Within r2SCAN meta-GGA, cubic Y$_{4}$Rh$_{7}$As$_{6}$ (Im$\bar{3}$m) is found to have a unit cell volume (Z = 2) of 584.8 Å³ and a volume per atom of 17.20 Å³.

hexagonal Ta$_{2}$VC (P6$_{3}$/mmc) was studied in GGA-PBEsol, where its cell volume equals 111.0 Å³ and its number of atoms in the cell equals 8.

Within SevenNet-0 (machine-learned potential), cubic Cs$_{3}$AlF$_{6}$ (Fm$\bar{3}$m) is found to have a volume of the conventional unit cell of 837.6 Å³, a number of formula units Z of 4 and a volume per atom of 20.94 Å³.

orthorhombic RbNa$_{2}$AgSO (Pmn2$_{1}$) was studied in vdW-DF3-opt2, where its unit cell volume equals 286.2 Å³ and its number of formula units Z equals 2.

monoclinic Ba$_{2}$SiO$_{4}$ (P2$_{1}$/m) was studied in GGA-PBEsol, where its unit-cell volume (14 atoms) equals 242.5 Å³ and its volume per atom equals 17.32 Å³.

Within r2SCAN meta-GGA, tetragonal LaPt$_{2}$CdIn (I$\bar{4}$m2) is found to have a unit cell volume of 223.0 Å³ and a number of atoms in the cell of 10.

Within vdW-DF-cx, orthorhombic SnSe (Pnma) is found to have a unit-cell volume (Z = 4) of 209.7 Å³ and a volume per atom of 26.21 Å³.

Within r2SCAN meta-GGA, monoclinic Sr$_{4}$Sn$_{5}$Si$_{2}$ (P2/m) is found to have a volume of the unit cell of 330.4 Å³ and a number of atoms in the cell of 11.